DFT (r2SCAN) predicts that IrIn4 in Im-3m has a unit cell volume of 243.4 Å³, a number of formula units Z of 2 and a volume per atom of 24.34 Å³.
DFT (r2SCAN) gives Na2ZnGeSeS3 in Cm a unit cell volume (16 atoms) of 354.1 Å³.
hybrid DFT (HSE06) predicts that InAsF6 in R-3m has a cell volume (hexagonal axes) of 405.6 Å³ and a number of atoms in the cell of 24.
r²SCAN+rVV10 gives HfNI in R-3m a conventional cell volume (hexagonal axes) of 371.3 Å³ and a number of atoms in the cell of 18.
DFT-PBEsol gives NbNi2Al3 in P4/mmm a cell volume V of 79.38 Å³ and a number of formula units Z of 1.
r²SCAN+rVV10 predicts that ZrSn2S3Se3 in R3 has a volume of the conventional unit cell (hexagonal axes) of 675.6 Å³, a number of atoms in the cell of 27 and a volume per atom of 25.02 Å³.
rev-vdW-DF2 predicts that ordered W0.75Mo0.25S1.75Se0.25 in Pm has a unit-cell volume (12 atoms) of 219.5 Å³.
DFT (r2SCAN) gives CdSc2ZrO in P4/mmm a unit cell volume of 87.58 Å³ and a number of formula units Z of 1.
DFT (r2SCAN) gives Li2MgRhO4 in P2/m a unit-cell volume of 72.72 Å³ and a number of atoms in the cell of 8.
r²SCAN+U predicts that Ba2Ti2F11 in P3_221 has a unit cell volume (45 atoms) of 662.0 Å³.
DFT-PBE gives HfZrNiP in P21/m a cell volume of 132.3 Å³ and a number of atoms in the cell of 8.
PET-OMat-S (machine-learned potential) predicts that ThZn4C4 in I4/m has a conventional cell volume (18 atoms) of 235.8 Å³.
DFT-PBEsol gives ordered Ga0.5Al0.5As in P3m1 a unit cell volume (12 atoms) of 280.5 Å³.
hybrid DFT (HSE06) gives BaLaAl2O6 in Fm-3m a conventional cell volume (40 atoms) of 452.1 Å³ and a volume per atom of 11.30 Å³.
DFT-PBEsol predicts that KYIrO4 in I4mm has a unit cell volume (14 atoms) of 181.4 Å³.
r²SCAN+rVV10 gives GaNbMoO7 in P1 a cell volume (80 atoms) of 888.0 Å³.
LAK gives RuCuAl2 in P6_3mc a volume of the conventional unit cell of 117.9 Å³ and a number of atoms in the cell of 8.
vdW-DF-cx gives AgIr2Sn2 in P-3m1 a cell volume V of 94.06 Å³, a number of atoms in the cell of 5 and a volume per atom of 18.81 Å³.
hybrid DFT (HSE06) predicts that V2Co in I4/mcm has a unit-cell volume of 146.0 Å³ and a number of formula units Z of 4.
vdW-DF-cx predicts that Ta3Si2 in P4/mbm has a conventional cell volume (Z = 2) of 155.4 Å³.
DFT-PBEsol predicts that c-BP has a cell volume of 92.50 Å³ and a number of atoms in the cell of 8.
DFT (r2SCAN) predicts that Sr2Sn2Bi in Cmmm has a unit-cell volume (Z = 2) of 337.8 Å³ and a volume per atom of 33.78 Å³.
DFT (r2SCAN) gives Cs2MgSi in Cmcm a volume of the conventional unit cell (Z = 4) of 678.5 Å³ and a volume per atom of 42.41 Å³.
DFT-PBEsol predicts that SrO2 in Cmcm has a cell volume of 204.3 Å³ and a number of atoms in the cell of 12.